DFT results

Calculations on Ba<sub>2</sub>Bi<sub>2</sub>O<sub>5</sub> (P2<sub>1</sub>/c) with r2SCAN, for its lowest face yield a surface formation energy per unit area of 0.31 J m-2 and a surface ionization energy of 4.99 eV.